Simulation summary

Crystal; Space group; System; Theory; Volume per atom [Å³ per atom]
Mg8Au3Sn2; Cmmm; -; PET-MAD-S 1.6 (machine-learned potential); 22.4
C15H9BF2O3; #2; -; r²SCAN+rVV10; 9.7
Ba2AuN; #63; (001) in-plane biaxial strain of +2%; r2SCAN; 28.0
TaWN3; #160; -; r2SCAN; 12.0